DFT results

Ni7Pd (Fm-3m, No. 225) by r²SCAN -> conventional cell volume 358.1 Å³, number of formula units Z 4
GeF2 (P4/nmm, No. 129) by PET-OMAD-S (machine-learned potential) -> unit cell volume (Z = 2) 73.96 Å³
ThCr2Si2-type BaRu2As2 (I4/mmm, No. 139) by PBE -> unit cell volume 217.0 Å³, number of atoms in the cell 10
Ba3ZrTi2O9 (Pmm2) by PET-OMat-S (machine-learned potential) -> volume of the conventional unit cell (15 atoms) 211.5 Å³
HfPtTe4 (P2/m, No. 10) by rev-vdW-DF2 -> conventional cell volume (Z = 1) 170.0 Å³
Ir3Se4 (R-3m, No. 166) by r²SCAN+rVV10 -> volume of the conventional unit cell (hexagonal axes, Z = 3) 419.8 Å³, volume per atom 19.99 Å³
LiBeN (P2_1/c, No. 14) by r²SCAN -> unit cell volume 100.8 Å³, number of formula units Z 4
RbCdIn2Cl5 (I4/mcm) by r²SCAN+rVV10 -> unit-cell volume 1008 Å³, number of atoms in the cell 36
CaNi2Cu4 (I4/mmm, No. 139) by MACE-MPA-0 (machine-learned potential) -> cell volume V (14 atoms) 195.0 Å³, volume per atom 13.93 Å³
NbMoAl6 (P4/mmm, No. 123) by SOGGA -> cell volume (Z = 1) 121.3 Å³
CaBiAlO4 (C2/m) by r²SCAN -> volume of the conventional unit cell (28 atoms) 450.1 Å³
Pb3SnCd2Te6 (P-3m1, No. 164) by PBEsol -> cell volume 739.5 Å³, number of formula units Z 2